{"compound": "Ba6PuO8", "space_group": "Fm-3m, no. 225", "method": "r2SCAN+U", "formation energy [eV/atom]": -3.00}
{"compound": "HfCuAuIn", "space_group": "F-43m, no. 216", "method": "DFT (r2SCAN)", "remark": "metallic, and in good metals electrons carry most of the heat", "electronic thermal conductivity by Wiedemann Franz at 300 K [W/(m K)]": 33, "bulk over shear modulus": 4.05, "longitudinal sound speed [km/s]": 3.80, "transverse sound speed [km/s]": 1.64, "mean sound speed [km/s]": 1.85, "Debye temperature [K]": 211, "minimum lattice thermal conductivity [W/(m K)]": 0.58}
{"compound": "Ba(VO)2(PO4)2·4H2O", "space_group": "P-1", "method": "r2SCAN+U", "volume [Å³/atom]": 9.7}
{"compound": "B3 beryllium telluride", "system": "iron substitutional on beryllium (FeBe), 1 of 16 replaced", "method": "r2SCAN+rVV10", "net spin moment of the cell [μB]": 4, "largest spin moment on one atom [μB]": 3.375}
{"compound": "Cmcm NiB(010) on Fm-3m NbN(100)", "method": "r2SCAN+rVV10", "work of separation [J/m²]": 2.08, "shortest distance across [Å]": 2.02, "contact potential [eV]": 1.89}
{"compound": "Mg2Pd6Te", "space_group": "P-62m, no. 189", "method": "DFT (r2SCAN)", "mean Bader basin volume (Mg) [Å³]": 5.6, "mean Bader basin volume (Pd) [Å³]": 19.5, "mean Bader basin volume (Te) [Å³]": 18.0}
{"compound": "Fe2Pd6B", "space_group": "Fm-3m, no. 225", "method": "DFT (r2SCAN)", "net magnetic moment [μB/atom]": 0.00}
{"compound": "SrCu2S2", "space_group": "Pnma", "system": "(100) surface, ending in Cu over Cu and S, from the bulk band edges", "method": "DFT (r2SCAN)", "surface ionization energy [eV]": 4.81}